Simulation summary

Crystal  Space group  Functional  Remark  ΔE_mix vs. C2/m RhAgP2O8 and C2/m RhAuP2O8 [meV per atom]
Rh2AgAuP4O16  C2/m, monoclinic  MACE-MPA-0 (machine-learned potential)  doubtful: the cell and its end members may not have kept one structure  -0.545